TmO2H2Cl (P21/m, #11) by r2SCAN and r2SCAN+rVV10 => maximum polar LO phonon wavenumber 3714 1/cm
Sc6BSe5 (C2/m, #12) by DFT-r2SCAN => imaginary part of the interband dielectric function at 0.5 eV 13, imaginary part of the interband dielectric function at 0.75 eV 5.6, imaginary part of the interband dielectric function at 1 eV 8.2, imaginary part of the interband dielectric function at 1.25 eV 4.3, imaginary part of the interband dielectric function at 1.5 eV 3.4, imaginary part of the interband dielectric function at 2 eV 7.9
Y2Te2S (Ibam) by r2SCAN+rVV10 => energy above the convex hull 60 meV atom⁻¹, atomization energy per atom 5.23 eV atom⁻¹, theoretical density 5.28 g/cm3, E_form (SOC) -1.866 eV atom⁻¹
TiGeTe4 (Cmc21, #36) by r2SCAN+D4 => interlayer sliding barrier 4.57 meV Å⁻², interlayer sliding barrier (at the harder gap if there are two) 4.57 meV Å⁻²
Ta2OTe4Br10 (P-1, #2) by r2SCAN+rVV10 shifted to the HSE06 gap => refractive index in the long-wavelength limit 2.71, high-frequency dielectric constant 7.36, index of refraction n for 589 nm light 2.54, zero-frequency electronic birefringence Δn(0) 0.718, birefringence Δn at 589 nm 0.712, threshold energy for direct absorption of 1 per micrometer 1.46 eV
NpYSr2O6 (P21/c, #14) by r2SCAN+U => absolute value of the spin moment μ_S at the Np site (SOC included) 1.70 Bohr magnetons
PtAgF5 (C2/c, #15) by DFT-r2SCAN => G-modulus 13.9 GPa, modulus of elasticity 37.0 GPa, Poisson ratio (ν) 0.34, theoretical density 6.02 g/cm3, modulus of hydrostatic compression 34.4 GPa, universal anisotropic index 1.5
Sn5S3Se6Te (P3m1, #156) by rev-vdW-DF2 => mean atomic volume 25.8 Å³ per atom
CuCeFrS3 (Cmcm, #63) by r2SCAN+rVV10 => electron DOS mass m_de 16 mₑ, effective density of states in the conduction band at 300 K 1.7e+21 cm⁻³, ΔE to next CB 0.00 eV, effective mass of holes 2.0 mₑ, hole DOS mass m_dh 2.4 mₑ, effective density of states in the valence band at 300 K 9.4e+19 cm⁻³
V5TiC6 (C2/m, #12) by r2SCAN with the coupling to phonons => electronic specific heat coefficient γ calculated with r2SCAN 27.52 mJ/(mol K²)
film of tetragonal Nb5Ge3(211) on rhombohedral MgAl2Se4(0001) by r2SCAN+rVV10 => shortest interatomic distance across the interface 2.80 Å, interface dipole Δ 0.56 eV
Hf2MoPd (P4/mmm) by DFT-r2SCAN => formation energy -0.45 eV atom⁻¹